DFT results

| Crystal | Symmetry | Functional | Result |
|---|---|---|---|
| PtBeGe | F-43m | r2SCAN | unit cell volume (12 atoms) 183.8 Å³; volume per atom 15.32 Å³ |
| Cu2RuO5 | P4mm | r2SCAN+rVV10 | unit cell volume (Z = 1) 140.6 Å³; volume per atom 17.57 Å³ |
| Cs2Zn2AsSb | P-6m2 | PBE0 | unit cell volume 204.3 Å³; number of atoms in the cell 6 |
| FeCo5Ge4 | Cm | PBE | unit cell volume 262.2 Å³; number of formula units Z 2; volume per atom 13.11 Å³ |
| Ca25Mg7O32 | Fmmm | r2SCAN0 | unit cell volume 3251 Å³; number of formula units Z 4 |
| Ru3Ir | Pmmn | r2SCAN-L | unit cell volume (8 atoms) 111.6 Å³; volume per atom 13.95 Å³ |
| CaMg3Zn2P4 | P-3m1 | r2SCAN | unit cell volume 190.9 Å³; number of formula units Z 1 |
| TiTa4Ru5 | P4/mmm | r2SCAN | unit cell volume 155.1 Å³; number of formula units Z 1 |
| C9H4Cl3IO | P-1 | r2SCAN+D3(BJ) | unit cell volume 540.0 Å³; number of atoms in the cell 36 |
| tetragonal SrTiO3 | I4/mcm | HSE06 | unit cell volume 236.2 Å³; number of atoms in the cell 20 |
| Cs2PbZn2Se4 | C2/m | r2SCAN | unit cell volume 558.4 Å³; number of atoms in the cell 18 |
| ordered CdS0.5Se0.5 | P4/mmm | PET-MAD-S 1.6 (machine-learned potential) | unit cell volume 86.28 Å³; number of atoms in the cell 4 |